Q: What does r2SCAN+U+rVV10 give for triclinic Mn₇HgBa₁₆I₄₈ (#2)?
A: The bulk modulus is 21 GPa.

Q: What does DFT-r2SCAN give for monoclinic Li₆HoB₃O₉ (#14)?
A: The bulk modulus is 86 GPa.